Task: estimate the r2SCAN+rVV10 result for K2TlUTe4 (space group P2/m).
Answer: main component V_zz of the EFG tensor at Tl 4.99 ×10²¹ V/m² and EFG asymmetry parameter η at the Tl site 0.29